orthorhombic AgHgVO4 [Fdd2]
functional: G0W0 with the Bethe-Salpeter equation (from r2SCAN)
energy of the lowest direct exciton by G0W0 and the Bethe-Salpeter equation: 2.53 eV